Computed values

Compound; Space group; Case; Functional; Remark; Result
LaPd4Zn; Cmmm; -; DFT-HSE06; -; average DOS within approximately ±0.2 eV of the Fermi level 0.283 states/eV per atom
TiAl2Si; I4/mmm; on the lattice of ZrAl2Si; DFT-PBEsol; -; "average DOS within approximately ±0.2 eV of the Fermi level 0.515 states/eV per atom; ⟨vF⟩ 3.817 10⁵ m/s; polarization-averaged intraband plasma energy 3.810 eV; in-plane Drude plasma frequency 3.606 eV; free-carrier plasma energy in the c direction 4.189 eV; directionally averaged resistivity–mean free path product 14.10 10⁻¹⁶ Ω m²"
CoTlSi; P21/m; -; DFT-HSE06; -; average DOS within approximately ±0.2 eV of the Fermi level 0.422 states/eV per atom
Ni2TaAl3; Cmmm; -; WC; -; average DOS within approximately ±0.2 eV of the Fermi level 0.542 states/eV per atom
LaZn2Al2; P4/mmm; -; WC; -; "average DOS within approximately ±0.2 eV of the Fermi level 0.283 states/eV per atom; shear modulus (VRH average) 69.55 GPa; polycrystalline Young's modulus (Hill) 164.5 GPa; C11 164.2 GPa; C12 36.22 GPa; C13 55.12 GPa"
Ni2Ag2Cu3Al3; Cm; -; DFT-r2SCAN; -; average DOS within approximately ±0.2 eV of the Fermi level 0.372 states/eV per atom
LaCu2SnGe; I4mm; -; DFT-HSE06; -; average DOS within approximately ±0.2 eV of the Fermi level 0.223 states/eV per atom
Al4N2AsSb; Pmm2; -2% biaxial strain in the (100) plane; r²SCAN-L; -; average DOS within approximately ±0.2 eV of the Fermi level 0.250 states/eV per atom
Co2AlSi; Fm-3m; -0.8% biaxial strain in the (110) plane; HISS; -; "average DOS within approximately ±0.2 eV of the Fermi level 0.180 states/eV per atom; spin polarization around the Fermi energy 23.21 %; largest atomic spin magnetic moment 0.959 μ_B; energy difference ΔE with respect to the unstrained lattice 2.022 meV atom⁻¹; mean in-plane stress σ∥ (positive = tensile) -3.805 GPa"
Ga2NAs; R3m; at 6 GPa; DFT-HSE06; -; average DOS within approximately ±0.2 eV of the Fermi level 0.087 states/eV per atom
HfZrNbS6; P312; -; optB86b-vdW; -; average DOS within approximately ±0.2 eV of the Fermi level 0.485 states/eV per atom
AgPtAu6; I4/mmm; +2.25% biaxial strain in the (110) plane; DFT-r2SCAN; doubtful; "average DOS within approximately ±0.2 eV of the Fermi level 0.288 states/eV per atom; energy difference ΔE with respect to the unstrained lattice 5.849 meV atom⁻¹"
TiCo; Pm-3m; -1% biaxial strain in the (110) plane; DFT-PBEsol; -; "average DOS within approximately ±0.2 eV of the Fermi level 1.150 states/eV per atom; ⟨vF⟩ 3.239 10⁵ m/s; spin polarization around the Fermi energy 9.06 %; largest atomic spin magnetic moment 0.722 μ_B; energy difference ΔE with respect to the unstrained lattice 2.199 meV atom⁻¹; mean in-plane stress σ∥ (positive = tensile) -2.686 GPa"
TbTeF; P4/nmm; -; DFT (LDA); -; "average DOS within approximately ±0.2 eV of the Fermi level 4.112 states/eV per atom; spin polarization around the Fermi energy -97.44 %; largest atomic spin magnetic moment 5.782 μ_B"
MgZnPt6; Fm-3m; -2.4% biaxial strain in the (111) plane; DFT-r2SCAN; -; "average DOS within approximately ±0.2 eV of the Fermi level 0.827 states/eV per atom; energy difference ΔE with respect to the unstrained lattice 23.75 meV atom⁻¹; mean in-plane stress σ∥ (positive = tensile) -11.36 GPa"
trinickel silicide; Pm-3m; +2% biaxial strain in the (110) plane, other dimensions held; DFT-PBEsol; -; "average DOS within approximately ±0.2 eV of the Fermi level 0.585 states/eV per atom; ⟨vF⟩ 1.452 10⁵ m/s; energy difference ΔE with respect to the unstrained lattice 13.90 meV atom⁻¹; mean in-plane stress σ∥ (positive = tensile) 10.18 GPa"